compound; symmetry; system; method; remark; result
Nb2PdPt9; P4/mmm; -; r2SCAN meta-GGA; -; "real relative permittivity (n² − k²) at 633 nm -3.4; imaginary permittivity ε″ at 633 nm 43"
C13H10N4S; C2/c; -; r2SCAN+rVV10; -; B0 12 GPa
Pd4Au; Immm; -; r2SCAN meta-GGA; -; "smallest palladium–palladium separation d_min 2.75 angstrom; smallest gold–gold separation d_min 2.80 angstrom"
WMo2Cr; F-43m; -0.75% biaxial strain in the (001) plane; sX-LDA; -; computed band gap 0.00 eV
CaNd3Te4; Cmmm; -; r2SCAN meta-GGA; 4f moments left out; magnetic moment per atom 0.00 Bohr magnetons per atom
Nb3CrGa2C2; P3m1; -; r2SCAN meta-GGA; -; "shear modulus of elasticity 100 GPa; Young's modulus E 253 GPa; lateral contraction ratio ν 0.26; density 7.38 g cm⁻³; bulk modulus of elasticity 175 GPa; universal anisotropy index A^U 0.19"
Ag2CdSiSeS3; Cm; electrons; r2SCAN with spin–orbit coupling; -; "thermoelectric power at 600 K and a carrier density of 1e+18 cm⁻³ -380 uV/K; thermoelectric power at 600 K and a carrier density of 1e+19 cm⁻³ -192 uV/K; thermoelectric power at 600 K and a carrier density of 1e+20 cm⁻³ -63 uV/K"
V2B3; Cmcm; -; r2SCAN meta-GGA; -; median phonon energy weighted by contribution to the resistivity at 77 K 34 meV
MgAm6WO12; R-3; -; r2SCAN+U; -; magnetic moment per atom 0.00 Bohr magnetons per atom
TiCuB; Cmcm; -1.5% biaxial strain in the (001) plane; MACE-MPA-0 (machine-learned potential); -; "energy difference ΔE with respect to the unstrained lattice 4.924 meV atom⁻¹; avg. in-plane stress (+ = tension) -4.975 GPa"
ordered TiTe1.5Se0.5; P-3m1; -; HSE06 hybrid DFT; -; computed band gap including spin-orbit coupling 0.00 eV
Tl3VSe4; I-43m; Tl-site Pb, in the growth that favours it most; r2SCAN+rVV10 with HSE06 band edges; -; defect formation energy at mid-gap 0.49 eV